Simulation summary

formula  space group  functional  result
gallium oxide (Ga₂O₃)  R3̄, no. 148  r2SCAN+D3(BJ)  cell volume V (hexagonal axes) 302.6 Å³; number of formula units Z 6
orthorhombic LiO₂  -  r2SCAN  conventional cell volume (6 atoms) 53.88 Å³
YBi₃O₄Se₂  Amm2, no. 38  PBEsol  unit cell volume (Z = 2) 358.1 Å³; volume per atom 17.90 Å³
hafnium titanium sulfide (HfTiS₄)  P3̄m1, no. 164  SCAN+rVV10  unit cell volume 124.7 Å³; number of atoms in the cell 6
cadmium mercury selenide (Cd₃HgSe₄)  Pm, no. 6  PET-OMAD-S+D3(BJ) (machine-learned potential)  cell volume V 219.2 Å³; number of formula units Z 1
Ga4SbAs3  Cm  MACE-MPA-0 (machine-learned potential)  unit-cell volume 404.0 Å³; number of atoms in the cell 16; volume per atom 25.25 Å³
MgCdS2  P-4m2  r2SCAN  unit-cell volume 95.92 Å³; number of atoms in the cell 4; volume per atom 23.98 Å³
spinel Hf₃N₄  -  PBEsol  cell volume V 730.1 Å³; number of formula units Z 8
titanium cobalt ruthenium silicide (Ti₂CoRuSi₂)  R3m, no. 160  PBEsol  unit cell volume (hexagonal axes) 273.1 Å³; number of atoms in the cell 18; volume per atom 15.17 Å³
zinc beryllium telluride (Zn₃BeTe₄)  R3m, no. 160  r2SCAN+rVV10  conventional cell volume (hexagonal axes) 640.6 Å³; number of atoms in the cell 24
GaBSb₂  R3m, no. 160  PBEsol  unit-cell volume (hexagonal axes, 12 atoms) 274.9 Å³; volume per atom 22.91 Å³
Cd₂Be₂S₃Se  Amm2, no. 38  MACE-MPA-0 (machine-learned potential)  unit-cell volume 327.2 Å³; number of formula units Z 2; volume per atom 20.45 Å³